r2SCAN run on Hf-Ta-In compound Hf2TaIn (#123) finished: resistivity–mean free path product along the worst axis = 21.7 ×10⁻¹⁶ Ω m²
r2SCAN run on BaSr5O6 (barium strontium oxide) (#12), absolute temperature 300 K finished: κ_lat = 4.8 W/m·K, isotope-pure lattice thermal conductivity (LTC) = 4.8 W/m·K, phonon thermal conductivity κph in grains of size 100 nm = 2.9 W/m·K, thermal diffusivity of the lattice = 2.3 mm²/s, CV/V = 2.10 MJ/(m³ K), heat-capacity-weighted phonon–phonon linewidth in per cent of frequency = 3.7
r2SCAN run on ScMgIr (I4mm) finished: EFG Vzz (Sc) = 2.13 ×10²¹ V/m², Sc quadrupolar asymmetry parameter ηQ = 0.00, magnitude of the Sc quadrupole coupling constant = 11.4 MHz, highest zero-field quadrupole resonance frequency of the Sc nuclei = 2.43 MHz, EFG Vzz (Mg) = 0.34 ×10²¹ V/m², Mg quadrupolar asymmetry parameter ηQ = 0.00
r2SCAN run on InHgBi2As2 (Pm) finished: lowest q = 0 optical phonon frequency ν_opt (minus sign if imaginary) = 41.08 1/cm